Calculated properties

Crystal & Space group & Functional & Remark & Result \\
\hline
BiPbTe2I & P2_1/m & HSE06+D3 & - & unit-cell volume 349.5 Å³; number of atoms in the cell 10 \\
La3TeO7 & Cmcm & DFT (r2SCAN) & - & unit-cell volume 690.8 Å³; number of formula units Z 4 \\
VTiHf2O8 & Imm2 & DFT (PBEsol) & - & unit-cell volume (Z = 2) 271.7 Å³ \\
PtCuO3 & R-3 & CHGNet 0.3.0 (machine-learned potential) & - & unit-cell volume (hexagonal axes) 330.8 Å³; number of formula units Z 6; volume per atom 11.03 Å³ \\
lutetium tantalate & Cmcm & DFT (PBE) & - & unit-cell volume 387.8 Å³; number of formula units Z 4 \\
VYKO4 & Pbcm & PBE+U & - & unit-cell volume (Z = 4) 383.6 Å³ \\
Ga5InAsSb5 & P3m1 & DFT (r2SCAN) & - & unit-cell volume 345.3 Å³; number of atoms in the cell 12 \\
SnCs2GeCl6 & Pm & SevenNet-0 (machine-learned potential) & - & unit-cell volume 385.3 Å³; number of formula units Z 1 \\
ZnCuTi4 & P4/mmm & HSE03 & - & unit-cell volume (Z = 1) 94.60 Å³ \\
WSi2 & P6/mmm & DFT (PBE) & - & unit-cell volume (Z = 1) 42.34 Å³ \\
Sr2IrRuFe2Ge4 & C222 & hybrid DFT (HSE06) & doubtful & unit-cell volume (20 atoms) 376.7 Å³ \\
SnGaPt6Ba2 & C2/m & DFT (r2SCAN) & - & unit-cell volume (20 atoms) 460.0 Å³ \\
In2BP3O12 & P6_3/m & r2SCANh & - & unit-cell volume 452.5 Å³; number of atoms in the cell 36; volume per atom 12.57 Å³ \\
NbHf3O8 & P-4m2 & DFT (PBEsol) & - & unit-cell volume 128.6 Å³; number of formula units Z 1; volume per atom 10.72 Å³ \\
AgCu2Mg2Sc5 & P4/mbm & DFT (r2SCAN) & - & unit-cell volume (Z = 2) 419.4 Å³ \\
Ba2ZrHfO6 & P4/mmm & MACE-MPA-0+D3(BJ) (machine-learned potential) & - & unit-cell volume 149.1 Å³; number of atoms in the cell 10; volume per atom 14.91 Å³ \\
hcp yttrium & - & r2SCAN+rVV10 & - & unit-cell volume (2 atoms) 66.13 Å³; volume per atom 33.06 Å³ \\
SnGe & P3m1 & PET-OMat-S (machine-learned potential) & - & unit-cell volume 181.8 Å³; number of formula units Z 3 \\
RbTlIn2Cl4 & P2/m & PET-MAD-S 1.6 (machine-learned potential) & - & unit-cell volume 268.1 Å³; number of formula units Z 1 \\
B2 rhodium silicide & - & DFT (r2SCAN) & - & unit-cell volume (Z = 1) 25.72 Å³; volume per atom 12.86 Å³ \\
CdCuCsS2 & Cmme & r2SCAN+rVV10 & - & unit-cell volume (Z = 4) 525.8 Å³ \\
Cu4ICl3 & P-43m & GFN1-xTB (tight binding) & - & unit-cell volume 183.2 Å³; number of formula units Z 1 \\
Fe5S6 & P-31c & DFT (PBEsol) & - & unit-cell volume 278.4 Å³; number of atoms in the cell 22 \\
Ruddlesden-Popper Sr3Fe2O6 & I4/mmm & r2SCAN+U & - & unit-cell volume (Z = 2) 304.3 Å³; volume per atom 13.83 Å³ \\
PbZrBa2O6 & I4/m & DFT-LDA & - & unit-cell volume (20 atoms) 293.2 Å³ \\
MoHfB & Cmcm & DFT (r2SCAN) & - & unit-cell volume 164.4 Å³; number of atoms in the cell 12 \\
Ga3V4Nb & Cmmm & DFT (r2SCAN) & - & unit-cell volume (Z = 2) 232.8 Å³ \\
Cu2USi2 & I4/mmm & SevenNet-l3i5 (machine-learned potential) & - & unit-cell volume (10 atoms) 154.8 Å³ \\
BaGe2 & P6/mmm & DFT (PBEsol) & - & unit-cell volume (3 atoms) 82.26 Å³ \\
bismuth oxyselenide & I4/mmm & MACE-MPA-0 (machine-learned potential) & - & unit-cell volume (Z = 2) 190.6 Å³ \\
TiAsO4F & C2/m & SevenNet-0 (machine-learned potential) & - & unit-cell volume 398.2 Å³; number of formula units Z 4 \\
Co2Mn & Cmmm & DFT (r2SCAN) & - & unit-cell volume (12 atoms) 139.7 Å³; volume per atom 11.64 Å³ \\